First-principles data

* tetragonal In2PN (space group P-4m2, No. 115): WC (remark: doubtful: it includes the strain energy of another functional's geometry) ΔH_mix relative to InP (F-43m) and InN (F-43m) 143.8 meV atom⁻¹